DFT results

Compound  Space group  Case  Method  Remark  Result
Bi₂Ti₆As  P31m, #157  -  HSE06 hybrid DFT  -  DOS near EF (about ±0.4 eV) 0.572 states/eV per atom
cubic Y2O3  Ia-3  Ge on Y's site next to N on O's site  r2SCAN meta-GGA  Ge_Y–N_O(+5) may not be converged  charge-state transition level (5+/4+) referenced to the VBM -0.49 eV
MgCd₂STe₂  I-4m2, #119  -  DFT (PBEsol)  doubtful  static k value 10
Cs2HgF6  Fm-3m  -  SevenNet-0 (machine-learned potential)  -  ΔEf -1.8 eV atom⁻¹
Ba₂Li₂PAs  P-6m2, #187  -  DFT (PBEsol)  -  directionally averaged hole effective mass (harmonic mean) 0.214 mₑ; isotropic shear modulus μ (Hill approximation) 29.90 GPa; VRH Young's modulus 72.17 GPa; elastic constant C11 84.62 GPa; elastic constant C12 18.46 GPa
GaAl2As3  Cc  As on Ga's site  HSE06 hybrid DFT  -  charge-state transition level (2+/+) referenced to the VBM 0.65 eV; charge-state transition level (2+/+) under the CBM 1.43 eV; charge-state transition level (+/0) referenced to the VBM 1.05 eV; charge-state transition level (+/0) under the CBM 1.02 eV; charge-state transition level (0/-) referenced to the VBM 2.02 eV; charge-state transition level (0/-) under the CBM 0.06 eV
Sr3Ac2N4  C2/m  -  r2SCAN meta-GGA  -  imaginary part of the dielectric constant due to interband transitions at 3 eV 4.8; imaginary part of the dielectric constant due to interband transitions at 5 eV 4.6
Al₂CS  I-42d, #122  at 600 K  r2SCAN meta-GGA  -  phonon thermal conductivity 28 W/(m K); isotopically pure lattice thermal conductivity 28 W/(m K); lattice thermal conductivity of a polycrystal with 100 nm grains 17 W/(m K); lattice contribution to the thermal diffusivity 11 mm²/s; CV 2.48 MJ/(m³ K); mode-heat-capacity-weighted average anharmonic linewidth as a percentage of frequency 0.81
HfKCl₃  P6₃/mmc, #194  -  MS-B86bl  doubtful: it includes the strain energy of another functional's geometry  ΔEf -1.4 eV atom⁻¹
PtSc₂  Pnma, #62  (210) facet  r2SCAN meta-GGA  -  vacuum work function 3.7 eV
GaInHfSc  P4mm, #99  -  r2SCAN meta-GGA  -  plasma frequency 4.29 eV; √⟨v_F²⟩ 4.52 ×10⁵ m/s; ρ0 × λ 13.4 ×10⁻¹⁶ Ω m²; lowest plasma frequency ωp 3.04 eV; ωp,max 4.79 eV; ρ × λ (best axis) 11.2 ×10⁻¹⁶ Ω m²
Y2AuSn  Amm2  -  r2SCAN meta-GGA  -  elastic stiffness constant C11 125 GPa; elastic stiffness constant C12 65.6 GPa; elastic stiffness constant C13 54.4 GPa; elastic stiffness constant C22 108 GPa; elastic stiffness constant C23 42.2 GPa; elastic stiffness constant C33 150 GPa
Al₂SrSb₂  R-3m, #166  conduction-band electrons  HSE06 with spin–orbit coupling  -  peak relaxation-time-normalized power factor at 300 K 15 ×10¹⁰ W/(m K² s); peak relaxation-time-normalized power factor at 600 K 40 ×10¹⁰ W/(m K² s); peak relaxation-time-normalized power factor at 900 K 67 ×10¹⁰ W/(m K² s)
In₃ZnY₃Ge₂  P-62m, #189  -  r2SCAN meta-GGA  -  nearest-neighbour bond length d(Zn–In) 2.80 Å; nearest-neighbour bond length d(In–Ge) 2.85 Å; nearest-neighbour bond length d(Y–Zn) 2.98 Å
AuIrS₄  P2/m, #10  -  r2SCAN+D3(BJ)-ATM+SOC  -  computed energy band gap 0.6 eV
U₃InO₁₀  P-1, #2  -  r2SCAN+U  -  main component Vzz of the EFG tensor at In 14.5 ×10²¹ V/m²; EFG asymmetry (In) 0.78; absolute value of eQV_zz/h at the indium nucleus 271 MHz; highest In NQR frequency 42.9 MHz